Calculated properties

According to DFT (r2SCAN), 3R-LaCuO2(11-20) surface (LaCuO2-terminated, with LaCuO2 beneath) has an outer atoms move out from slab middle (La) of -0.15 Å, an outer atoms move out from slab middle (Cu) of -0.22 Å and an outer atoms move out from slab middle (O) of -0.19 Å.
At the DFT (r2SCAN) level, monoclinic Y2Sc3Si4 in P2_1/c, No. 14 shows a permittivity at 633 nm (ε1) of 3.8 and a permittivity at 633 nm (ε2) of 18.
At the DFT (r2SCAN) level, MgScInAl in Pmmm shows a phonon-limited resistivity at 300 K of 8.2 μΩ cm.
At the r2SCAN+rVV10 level, triclinic C12H11NO2S in P-1, No. 2 shows a gap slope with pressure of -245 meV/GPa, a calculated gap slope with log volume of 2.15 eV, a calculated least direct gap slope with log volume of 2.04 eV and a hydrostatic bulk modulus of 8.7 GPa.
At the DFT (r2SCAN) level, orthorhombic NiRhZn6 in Fmmm, No. 69 shows a permittivity at 633 nm (ε1) of -9.5 and a permittivity at 633 nm (ε2) of 15.
According to DFT (r2SCAN), tetragonal RbLiFeSe2 in I-4m2, No. 119 has a volume of 24.5 Å³/atom.
According to r2SCAN+rVV10, Y6Ge2As3Te in C2/m has a mean Bader charge (Y) of 1.76 e, a mean Bader charge (Ge) of -1.85 e, a mean Bader charge (As) of -1.82 e and a mean Bader charge (Te) of -1.38 e.
According to r2SCAN+rVV10, hexagonal TlTaW2Se6 in P-62m, No. 189 (temperature: 300) has a lattice thermal conductivity along c at 300 K by the Boltzmann equation in r2SCAN of 0.68 W/(m K).
According to DFT (r2SCAN), monoclinic Zr8Fe2Zn in C2/m, No. 12 has a states at the Fermi level per eV per atom of its element (Zr 4d) of 0.80, a states at the Fermi level per eV per atom of its element (Fe 3d) of 0.61 and a states at the Fermi level per eV per atom of its element (Zn 3d) of 0.016.
At the hybrid DFT (HSE06) level, Ba3(AsO4)2 in R-3m shows a lattice thermal conductivity along a at 300 K by the Boltzmann equation in HSE06 of 0.92 W/(m K), a lattice thermal conductivity along b at 300 K by the Boltzmann equation in HSE06 of 0.92 W/(m K), a lattice thermal conductivity along c at 300 K by the Boltzmann equation in HSE06 of 1.16 W/(m K), a free path beyond which half of the heat is carried at 300 K by the Boltzmann equation in HSE06 of 2.3 nm, a mean lattice thermal conductivity with one isotope of each element at 300 K by the Boltzmann equation in HSE06 of 1.00 W/(m K) and a share of the heat-carrying phonons' scattering that is by four-phonon collisions at 300 K by the Boltzmann equation in HSE06 of 32.1 %.
According to DFT (r2SCAN), tetragonal SrRu4Ge6 in I-42m, No. 121 has a colour CIELAB (L*) of 73, a colour CIELAB (a*) of -2, a colour CIELAB (b*) of -1 and a colour CIELAB (C*) of 3.
According to r2SCAN+U, the point defect O_i in orthorhombic Sr6Mn2Fe2O13 in Cmmm, No. 65 has a binding energy of one added O atom of 0.55 eV, a volume that one added O atom takes up of -3.3 Å³, a change of the cell's net moment with one O atom added of 0.00 μB and a size of the change of volume on adding one O atom of 3.3 Å³.